Simulation summary

HSE06 hybrid DFT run on LiUO2(BO3) (P21/c) finished: computed direct band gap = 3.95 eV, bandgap calculated with spin–orbit coupling (SOC) = 3.77 eV, computed lowest direct bandgap including spin-orbit interaction = 3.77 eV
r2SCAN meta-GGA run on Y2FeC4 (Ibam) (remark: metallic, and in good metals electrons carry most of the heat) finished: bulk/shear modulus ratio = 2.18, longitudinal sound velocity = 6.83 km/s, shear wave velocity = 3.65 km/s, mean sound speed = 4.07 km/s, Debye temp. = 517 K, minimum lattice thermal conductivity κ_min = 1.4 W/mK